{"formula": "Sr2Ca3Bi2Cu4O12", "sg": "I4/mmm", "xc": "r²SCAN+rVV10", "formation energy from the elements [eV atom⁻¹]": -1.94}
{"formula": "LaFeAl3", "sg": "Pm-3m", "xc": "r²SCAN", "formation energy from the elements [eV atom⁻¹]": -0.34}
{"formula": "PbFe2(SeO3)4", "sg": "P1", "xc": "r²SCAN+U", "formation energy from the elements [eV atom⁻¹]": -1.21}
{"formula": "RbLiAg2Te2", "sg": "P-3m1", "xc": "r²SCAN", "formation energy from the elements [eV atom⁻¹]": -0.70}
{"formula": "Hf3CuAl3Si2", "sg": "P-62m, No. 189", "xc": "TPSS", "formation energy from the elements [eV atom⁻¹]": -0.56}
{"formula": "AgInAl4Se8", "sg": "C2", "xc": "r²SCAN+rVV10", "formation energy from the elements [eV atom⁻¹]": -0.86}
{"formula": "ScAl3O6", "sg": "R3, No. 146", "xc": "r²SCAN", "formation energy from the elements [eV atom⁻¹]": -3.39}
{"formula": "Li4PbCu3F12", "sg": "Im-3", "xc": "r²SCAN", "formation energy from the elements [eV atom⁻¹]": -2.50}